First-principles data

PBEsol gives Ta2CrZn (P4/mmm) a cell volume of 59.96 Å³, a number of formula units Z of 1 and a volume per atom of 14.99 Å³.
MS1 gives RhCu2 (C2/m) a volume of the unit cell of 146.3 Å³ and a number of atoms in the cell of 12.
rev-vdW-DF2 predicts that CH2ClF (P21) has a cell volume V of 133.7 Å³, a number of atoms in the cell of 10 and a volume per atom of 13.37 Å³.
r²SCAN+rVV10 predicts that SiAs4Se8 (F-43m) has a conventional cell volume (Z = 4) of 1298 Å³.
PET-OMAD-S (machine-learned potential) predicts that Sc2NiPtSb2 (P-4m2) has a cell volume V of 118.3 Å³ and a number of formula units Z of 1.
r²SCAN predicts that Nb8Co12GaSiGe2 (P3m1) has a volume of the conventional unit cell of 308.3 Å³ and a number of atoms in the cell of 24.
PBE+D3 gives YbPO4 (I41/amd) a cell volume V of 284.2 Å³ and a number of atoms in the cell of 24.
LDA predicts that GaB3As4 (P-43m) has a cell volume of 123.2 Å³ and a number of atoms in the cell of 8.
PBEsol predicts that MnCoSn (Cmcm) has a cell volume V of 168.0 Å³, a number of formula units Z of 4 and a volume per atom of 14.00 Å³.
r²SCAN gives NaGdCl4 (P-1) a unit cell volume of 308.5 Å³ and a number of formula units Z of 2.
rVV10 predicts that C2H14F4O5SZr (P-1) has a unit cell volume (54 atoms) of 508.5 Å³.
PBEsol predicts that CuSnAs2 (I-42d) has a cell volume of 375.4 Å³, a number of atoms in the cell of 16 and a volume per atom of 23.46 Å³.
HSE06 gives CeIrGa3 (I4mm) a volume of the unit cell of 188.6 Å³, a number of formula units Z of 2 and a volume per atom of 18.86 Å³.
PBE gives Ru2Ni (P-3m1) a unit cell volume of 39.14 Å³ and a number of formula units Z of 1.
r²SCAN predicts that HfZr3C4 (R-3m) has a cell volume (hexagonal axes) of 310.3 Å³ and a number of formula units Z of 3.
SCAN+rVV10 predicts that Sb3Se2 (I4/mmm) has a volume of the unit cell (10 atoms) of 262.1 Å³.